Calculated properties

WC run on Mo2RuNi (I4/mmm) finished: cell volume V = 108.8 Å³, number of formula units Z = 2
r2SCAN run on rock salt ScN (Fm-3m, #225) finished: unit cell volume = 91.74 Å³, number of atoms in the cell = 8, volume per atom = 11.47 Å³